When fcc Ca is calculated with GGA-PBEsol, the mean linear thermal expansion coefficient at 300 K is 20.00 10⁻⁶/K, the mean Grüneisen parameter at 300 K is 1.050, the heat capacity at constant pressure at 300 K is 25.60 J/(mol K) and the entropy at 298.15 K is 42.30 J/(mol K). As measured, it has a linear thermal expansion coefficient of 22 10⁻⁶/K (fcc, 298 K), a Grüneisen parameter of 1.1, a heat capacity of 6.05 cal/(mol K) (298.15 K) and a standard entropy of 41.42 J/(mol K) (α, 298.15 K).
We ran PET-OMAD-S (machine-learned potential) on B19 AuCd in Pmma and found that its mean linear thermal expansion coefficient at 300 K is 20.48 10⁻⁶/K, its mean Grüneisen parameter at 300 K is 2.967, its heat capacity at constant pressure at 300 K is 51.72 J/(mol K) and its entropy at 298.15 K is 97.94 J/(mol K). When AuCd (phase not stated) is measured, the standard entropy is 23.9 cal/(mol K) (298.15 K). When AuCd (phase not stated) is measured, the linear thermal expansion coefficient is 18.9 10⁻⁶/K (293 K).